Calculated properties

Compound  Space group  Method  Remark  Result
NiVF₄  P4̄2₁m, No. 113  r²SCAN+U  -  total spin moment 0.00 μB per formula unit
MnFe2Ni3  C2/m  LDA  another spin order may be lower  total magnetic moment 7.97 μB/formula unit
Fe2CoPt4Cu  P4mm  r2SCAN  -  net magnetic moment 9.79 μB/formula unit
KBH₄  P4̄m2, No. 115  r2SCAN  -  total magnetic moment 0.00 μB per formula unit
Cu3SiTe4  I-42m  r²SCAN+rVV10  -  net moment 0.00 μB/formula unit
Ti4Ni2Zn5  P2/m  r2SCAN  -  total magnetization per formula unit 0.16 μB
La4Cu3Al  Pmm2  r2SCAN  -  total magnetization 0.00 μB per formula unit
RuAuF6  R-3  WC  not the ground state  magnetic moment per formula unit 3.00 μB
NdScGe  I4/mmm, No. 139  r2SCAN  4f moments left out  magnetic moment 1.00 μB per formula unit
PuCl₃  P6₃/mmc, No. 194  r2SCAN  another spin order may be lower  net moment 5.0 μB/formula unit
NdCuO3  R-3c  r²SCAN+U  4f moments left out  total spin moment 0.00 μB per formula unit
HfOsSi  Amm2, No. 38  r2SCAN  -  total spin moment 0.00 μB/formula unit